Simulation summary

At the G₀W₀@r2SCAN level, RbBr<sub>4</sub> in P1 shows a theoretical excess of the least direct gap over the band gap by G0W0, before the exciton of 0.03 eV.